Calculations on Ti4V2CN (P-3m1) with SevenNet-0 (machine-learned potential) (remark: doubtful: the cell is unstable against strain in DFT) yield an elastic constant C44 of 27.91 GPa, a Poisson's ratio (Hill average) of 0.362, a longitudinal speed of sound in a polycrystal of 6.610 km/s, a transverse speed of sound in a polycrystal of 3.072 km/s and an elastic Debye temperature of 434.2 K.